DFT-r2SCAN predicts that PbZrO3 in Imma has a conventional cell volume (20 atoms) of 283.0 Å³.
DFT (LDA) predicts that strontium subnitride in R-3m, no. 166 has a unit cell volume (hexagonal axes, Z = 3) of 241.2 Å³.
optB88-vdW predicts that Pb2Bi2O7 in Fd-3m, no. 227 has a conventional cell volume of 1336 Å³ and a number of formula units Z of 8.
DFT (LDA) gives ZrGa12 in Fm-3m a conventional cell volume of 1118 Å³, a number of formula units Z of 4 and a volume per atom of 21.49 Å³.
r²SCAN+rVV10 predicts that C10H3Br2Cl2IN2 in P1, no. 1 has a conventional cell volume (Z = 2) of 654.3 Å³.
DFT-r2SCAN gives SnSi3 in Cm, no. 8 a unit cell volume of 374.2 Å³ and a number of formula units Z of 4.
SevenNet-0 (machine-learned potential) predicts that PdBaSe in Cmcm, no. 63 has a cell volume V of 321.8 Å³, a number of formula units Z of 4 and a volume per atom of 26.81 Å³.
DFT-PBEsol gives ordered HgSn0.5Ge0.5AsP in C2, no. 5 a cell volume (16 atoms) of 400.1 Å³.
DFT-PBEsol gives IrNb2HfO8 in Cmmm, no. 65 a unit cell volume (24 atoms) of 279.1 Å³.
DFT-r2SCAN predicts that Ti2FeRh2Sn2 in R3m has a unit-cell volume (hexagonal axes, Z = 3) of 351.8 Å³.
MACE-MPA-0 (machine-learned potential) predicts that boron suboxide in R-3m, no. 166 has a cell volume (hexagonal axes) of 304.2 Å³ and a number of formula units Z of 6.
DFT-PBEsol predicts that Ga5InSb6 in P31m, no. 157 has a unit cell volume of 353.4 Å³ and a number of formula units Z of 1.